At the HSE06 hybrid DFT level, rhombohedral Na2MgSnCl6 (R3, no. 146) (remark: doubtful: it includes the strain energy of another functional's geometry) shows a ΔEf of -1.64 eV per atom.
According to r²SCAN+rVV10, monoclinic Ag2MnV2Te6 (C2/m, no. 12) has an electronic DOS at the Fermi energy of 0.33 per eV per atom.
At the HSE06 hybrid DFT level, MgAg2SiSe4 (I-42m) shows a calculated band gap of 1.78 eV.
At the r²SCAN+rVV10 level, monoclinic NbSe2Br2 (C2/m, no. 12) (at 300 K) shows a cubic anharmonicity of the forces at classical thermal amplitudes as a percentage of the harmonic term of 16, a percentage share of four-phonon interactions in the scattering of heat-conducting phonons of 7 and a Wigner coherence term as a percentage of total κL of 2.